First-principles data

compound; space group; system; method; theoretical VBM–CBM gap [eV]
W2MoTe4S2; P3m1, No. 156; -; HSE06; 0.00
SrIn12Bi6; R-3, No. 148; -; r2SCAN+rVV10; 0.00
Hf3Ru2Pd; -; (101) surface slab, slab thickness ca. 12 Å, Miller indices {310} referred to the underlying cubic lattice; HSE12s; 0.00
MgZr3O; Cmcm, No. 63; -; HSE06; 0.00